DFT results

[GGA-PBEsol] AlB3P2As2 [P3m1, trigonal]: unit-cell volume = 115.4 Å³, number of formula units Z = 1
[r²SCAN] trisodium niobate [I-43m, cubic]: unit cell volume = 771.2 Å³, number of formula units Z = 8, volume per atom = 12.05 Å³
[GGA-PBEsol] defect chalcopyrite cadmium selenogallate: unit cell volume = 353.8 Å³, number of atoms in the cell = 14
[GGA-PBE] Pb2TeO5 [C2/c, monoclinic]: volume of the unit cell = 496.6 Å³, number of formula units Z = 4, volume per atom = 15.52 Å³